Calculated properties

Q: What does r2SCAN give for neptunium-237 Mössbauer spectra of Na₅NpO₆ (C2/m, No. 12)?
A: The Np IS vs. NpAl₂ is -82 mm/s, the nuclear quadrupole coupling constant of neptunium is 25.53 mm/s, the Np-site Vzz is 13.1 ×10²¹ V/m² and the EFG asymmetry parameter η at the Np site is 0.53.

Task: estimate the r²SCAN+rVV10 with HSE06 band edges result for a Zr₃Al₃C₅(0001)/Y₂SiO₅(201̄) Schottky contact (remark: this method failed a lab check: a barrier's change between two metals on one substrate).
Answer: Schottky barrier height for electrons 1.64 eV and Schottky barrier height for holes 4.92 eV

Task: estimate the r²SCAN+rVV10 result for Ta2VTe6 (C2/m).
Answer: magnitude of the V quadrupole coupling constant 3.20 MHz and highest NQR transition frequency for V 0.631 MHz

Q: What does PET-OMAD-S (machine-learned potential) give for RuAl₂ (Pnma, No. 62)?
A: The mean atomic volume is 14 A^3/atom.

Q: What does r2SCAN give for La₃MgAl₂ (P3̄m1, No. 164)?
A: The CIE L* is 82, the redness (a*) is -2, the yellowness (b*) is -3 and the C*ab is 4.

Q: What does r²SCAN+rVV10 give for amorphous Si45Y35B20 oxide (remark: a learned potential made the glass)?
A: The cv (harmonic, 500 K) is 0.749 kJ/(kg K) and the cv (harmonic, 600 K) is 0.792 kJ/(kg K).

Q: What does r²SCAN+rVV10 give for Rb3AgSn2Cl9 (P-3m1)?
A: The calculated E_gap with SO coupling is 0.00 eV.

Q: What does r2SCAN give for La₂Ag₂Ti₃O₁₀ (I4/mmm, No. 139) (remark: elastically unstable)?
A: The elastic stiffness C11 is 287 GPa, the elastic stiffness C12 is 82.7 GPa, the elastic stiffness C13 is 103 GPa, the elastic stiffness C33 is 154 GPa, the elastic stiffness C44 is -5.7 GPa and the elastic stiffness C66 is 88.0 GPa.

Task: estimate the r²SCAN+U result for MnSO₃ (manganese(II) sulfite) (P2₁/c, No. 14).
Answer: electron band mass 7.20 m_e

Task: estimate the r2SCAN result for BaCaGe₂ (Pnma, No. 62).
Answer: fraction of incident sunlight absorbed by an opaque specimen 60 %, luminous transmittance of a 10 nm thick film 28 %, bandwidth of hyperbolic dispersion 0.00 eV and mean imaginary part of the interband dielectric function from 800 to 2500 nm 12

Task: estimate the r2SCAN result for Ta₆NbPd (Cmmm, No. 65).
Answer: small-sphere absorption in water over the 400–700 nm range 15 μm²/μm³ and small-sphere absorption in water over the 700–1350 nm range 2.9 μm²/μm³

Q: What does r²SCAN with HSE06 band edges give for Ti vacancy in Ti3W(PO4)6 (R3) (site 3a at 0 0 0.22) (remark: further charges may be stable)?
A: The unpaired-spin count for q = +3 is 1, the unpaired-spin count for q = +2 is 0.00, the unpaired-spin count for q = +1 is 1, the unpaired-spin count for q = 0 is 4, the unpaired-spin count for q = -1 is 3 and the unpaired-spin count for q = -3 is 1.

Task: estimate the r²SCAN+U result for Rb₂NaMnO₄ (P2₁/m, No. 11).
Answer: ∂Eg/∂p 12.1 meV/GPa, calculated dE_g/d ln V -0.41 eV, calculated logarithmic volume derivative of the minimum direct bandgap -0.91 eV, normalized volume derivative of the magnetic moment, (V/M)(dM/dV) 0.08 and bulk modulus 33.8 GPa

Task: estimate the HSE03 result for L12 TiRh₃ (+3% strain along the [111] axis, no transverse cell relaxation).
Answer: electronic density of states near the Fermi level (within about 0.2 eV) 0.678 states/eV per atom, mean Fermi velocity ⟨vF⟩ 5.089 10⁵ m/s, ΔE vs. the undeformed cell 18.11 meV/atom and uniaxial stress σ (positive in tension) 13.45 GPa

Task: estimate the r2SCAN result for Ag₂V₃SeS₆ (Amm2, No. 38).
Answer: 4d-projected electron count per Ag site in the occupied bands 9.8, barycentre of the filled part of the Ag 4d band referenced to the Fermi energy -3.87 eV, 3d-projected electron count per V site in the occupied bands 3.9, barycentre of the filled part of the V 3d band referenced to the Fermi energy -2.47 eV, 4p-projected electron count per Se site in the occupied bands 4.4 and barycentre of the filled part of the Se 4p band referenced to the Fermi energy -2.86 eV

Q: What does r2SCAN give for K₆CuF₁₂ (R3̄, No. 148)?
A: The energy above the convex hull is 47 meV/atom, the crystal binding energy relative to isolated atoms is 3.30 eV/atom and the density ρ is 2.55 g/cm3.